First-principles data

| crystal | space group | theory | remark | result |
|---|---|---|---|---|
| tetragonal Cs2GaF5 | P4/mmm | r2SCAN+SOC | - | unit cell volume 172.4 Å³; number of atoms in the cell 8 |
| monoclinic InSb2Se4Br | C2/m | RPBE | it relaxed far from the starting structure | unit cell volume (Z = 4) 1342 Å³; volume per atom 41.95 Å³ |
| hexagonal MoReS4 | P-6m2 | r2SCAN+rVV10 | - | unit cell volume 108.5 Å³; number of atoms in the cell 6 |
| orthorhombic MoCu3S4 | Ima2 | DFT-r2SCAN | - | cell volume (32 atoms) 600.4 Å³ |
| tetragonal Zr2CoPtCu2Sn2 | P-4m2 | DFT-PBEsol | - | cell volume V 129.6 Å³; number of formula units Z 1 |
| 1T-niobium(IV) telluride | P-3m1 | r2SCAN+rVV10 | - | unit cell volume (3 atoms) 81.66 Å³ |
| titanite (calcium titanosilicate) | C2/c | HSEsol | - | unit cell volume 359.7 Å³; number of formula units Z 4 |
| β-plumbous oxide | - | rVV10 | - | unit cell volume (8 atoms) 159.8 Å³ |
| TeCl4 | Pna21 | r2SCAN+rVV10 | - | volume of the unit cell 586.0 Å³; number of formula units Z 4 |
| orthorhombic KScZr2O6 | Amm2 | DFT-PBE | - | conventional cell volume (Z = 2) 288.5 Å³; volume per atom 14.43 Å³ |
| B82-Zr2Al | P63/mmc | DFT-r2SCAN | - | cell volume (6 atoms) 123.4 Å³; volume per atom 20.57 Å³ |
| Sr4PtAs2 | I-42d | DFT-r2SCAN | - | unit cell volume 828.8 Å³; number of atoms in the cell 28 |
| monoclinic Y2CoIr2Rh | C2/m | DFT-r2SCAN | - | unit cell volume 203.6 Å³; number of formula units Z 2 |
| Ru2CoAl4 | R-3m | optB86b-vdW | - | cell volume (hexagonal axes, 21 atoms) 299.0 Å³ |
| cubic barium metastannate | Pm-3m | PET-MAD-S 1.6 (machine-learned potential) | - | conventional cell volume (Z = 1) 70.48 Å³ |
| monoclinic Ba2CoTeO6 | C2/m | r2SCAN+U | - | unit cell volume 837.6 Å³; number of formula units Z 6; volume per atom 13.96 Å³ |
| tetragonal HfTi2Au | P4/mmm | DFT-HSE06 | - | cell volume 73.66 Å³; number of formula units Z 1 |
| U3Co2Si7 | Cmmm | DFT-r2SCAN | - | cell volume (24 atoms) 392.9 Å³; volume per atom 16.37 Å³ |
| B1 cadmium(II) telluride | - | MACE-MPA-0 (machine-learned potential) | - | unit cell volume 231.9 Å³; number of formula units Z 4 |
| Bi2SnO5 | Cmc21 | SevenNet-0+D3(BJ) (machine-learned potential) | - | cell volume V (Z = 4) 502.0 Å³; volume per atom 15.69 Å³ |
| orthorhombic PtAl | Pnma | DFT-PBEsol | - | conventional cell volume 121.1 Å³; number of atoms in the cell 8 |
| orthorhombic ordered Na0.5Li0.5Cl | Amm2 | PET-OMAD-S (machine-learned potential) | - | volume of the conventional unit cell 162.8 Å³; number of atoms in the cell 8 |
| monoclinic PbSi6CGe6 | Cm | DFT-PBEsol | - | volume of the conventional unit cell (Z = 2) 569.0 Å³ |
| orthorhombic Zr3W3Zn4 | Amm2 | PET-OMAD-S (machine-learned potential) | - | unit cell volume 327.9 Å³; number of formula units Z 2; volume per atom 16.40 Å³ |